Calculated properties

ScNi<sub>2</sub>Pt<sub>2</sub>Au (space group Imm2, #44), under biaxial strain of +2.4% in the (001) plane by HSE06 -> calculated band gap 0.00 eV
C<sub>9</sub>H<sub>8</sub>ClNO<sub>3</sub> (space group P-1, #2), at p = 6 GPa by LDA -> calculated band gap 2.61 eV